Simulation summary

NaBaH3 (space group Pm-3m)
functional: r2SCAN+rVV10
magnetic moment: 0.00 μB per formula unit

chalcopyrite copper gallium diselenide (space group I-42d)
functional: r2SCAN+rVV10
magnetic moment: 0.00 μB per formula unit

SiBrCl2 (space group P21/c)
functional: rev-vdW-DF2
magnetic moment: 0.00 μB per formula unit

HgV2P4O14 (space group P-1)
functional: GGA-PBE
magnetic moment: 2.36 μB per formula unit

ZrIrGe (space group Pnma)
functional: r²SCAN
magnetic moment: 0.00 μB per formula unit

RbMn3CrS4 (space group P2)
functional: r²SCAN
magnetic moment: 0.00 μB per formula unit

Ba2BiScO6 (space group Fm-3m)
functional: r²SCAN
magnetic moment: 0.00 μB per formula unit

CaMn3GeO8 (space group Cm)
functional: r2SCAN+U
magnetic moment: 0.00 μB per formula unit

CaFeSi2 (space group Cmcm)
functional: BEEF-vdW
magnetic moment: 0.00 μB per formula unit

LiSnN (space group P63mc)
functional: HSE06+D3
magnetic moment: 0.00 μB per formula unit

NiMnO(PO4) (space group C2/c)
functional: r2SCAN+U
remark: the magnetic order is undecided
magnetic moment: 2.0 μB per formula unit

KCuHfSe3 (space group Cmcm)
functional: GGA-PBE
magnetic moment: 0.00 μB per formula unit